Computed values

We ran HSE06 + SOC on holes in Ca2NBr [R-3m] (remark: The holes are so heavy that they may hop rather than move in bands, which the calculation assumes) and found that its Seebeck coefficient at 300 K and a carrier concentration of 1e+18 cm⁻³ is 863 μV/K, its Seebeck coefficient at 300 K and a carrier concentration of 1e+19 cm⁻³ is 665 μV/K, its Seebeck coefficient at 300 K and a carrier concentration of 1e+20 cm⁻³ is 466 μV/K and its Seebeck coefficient at 300 K and a carrier concentration of 1e+21 cm⁻³ is 268 μV/K.
When p-type conduction in Ba$_2$MgP$_2$ [No. 72] is calculated with HSE06 + SOC, the Seebeck coefficient at 300 K and a carrier concentration of 1e+18 cm⁻³ is 420 μV/K, the Seebeck coefficient at 300 K and a carrier concentration of 1e+19 cm⁻³ is 235 μV/K, the Seebeck coefficient at 300 K and a carrier concentration of 1e+20 cm⁻³ is 131 μV/K and the Seebeck coefficient at 300 K and a carrier concentration of 1e+21 cm⁻³ is 56 μV/K.
We ran r2SCAN + SOC on conduction-band electrons in Ca$_3$Rh$_8$B$_6$ [No. 69] (remark: The undoped crystal's own electrons and holes change the coefficient by 10 μV/K or more up to 10²¹ per cm³ at 300 K, up to 10²¹ at 600 K and up to 10²¹ at 900 K, and the second set's often at heavier doping and lower temperature too. Those values, of which some even have their sign reversed, hang on the overlap, and on giving electrons and holes the same relaxation time. r2SCAN can close a real gap) and found that its Seebeck coefficient at 300 K and a carrier concentration of 1e+18 cm⁻³ is 0 μV/K, its Seebeck coefficient at 300 K and a carrier concentration of 1e+19 cm⁻³ is 0 μV/K, its Seebeck coefficient at 300 K and a carrier concentration of 1e+20 cm⁻³ is 0 μV/K and its Seebeck coefficient at 300 K and a carrier concentration of 1e+21 cm⁻³ is 1 μV/K.
We ran HSE06 + SOC on conduction-band electrons in Mg$_2$ZnTeO$_6$ [No. 146] and found that its Seebeck coefficient at 300 K and a carrier concentration of 1e+18 cm⁻³ is -369 μV/K, its Seebeck coefficient at 300 K and a carrier concentration of 1e+19 cm⁻³ is -182 μV/K and its Seebeck coefficient at 300 K and a carrier concentration of 1e+20 cm⁻³ is -53 μV/K.
When conduction-band electrons in corundum-type Mg$_4$Nb$_2$O$_9$ is calculated with r2SCAN + SOC, the Seebeck coefficient at 300 K and a carrier concentration of 1e+18 cm⁻³ is -556 μV/K.
When conduction-band electrons in SrMgSn [No. 62] is calculated with HSE06 + SOC, the Seebeck coefficient at 300 K and a carrier concentration of 1e+18 cm⁻³ is -26 μV/K, the Seebeck coefficient at 300 K and a carrier concentration of 1e+19 cm⁻³ is -68 μV/K, the Seebeck coefficient at 300 K and a carrier concentration of 1e+20 cm⁻³ is -105 μV/K and the Seebeck coefficient at 300 K and a carrier concentration of 1e+21 cm⁻³ is -38 μV/K.
We ran HSE06 + SOC on conduction-band electrons in Pb$_5$I$_2$F$_8$ [No. 160] and found that its Seebeck coefficient at 300 K and a carrier concentration of 1e+18 cm⁻³ is -629 μV/K, its Seebeck coefficient at 300 K and a carrier concentration of 1e+19 cm⁻³ is -430 μV/K, its Seebeck coefficient at 300 K and a carrier concentration of 1e+20 cm⁻³ is -232 μV/K and its Seebeck coefficient at 300 K and a carrier concentration of 1e+21 cm⁻³ is -40 μV/K.
When conduction-band electrons in Ca$_2$ZnO$_3$ [No. 36] is calculated with r2SCAN + SOC, the Seebeck coefficient at 300 K and a carrier concentration of 1e+18 cm⁻³ is -383 μV/K, the Seebeck coefficient at 300 K and a carrier concentration of 1e+19 cm⁻³ is -194 μV/K and the Seebeck coefficient at 300 K and a carrier concentration of 1e+20 cm⁻³ is -59 μV/K.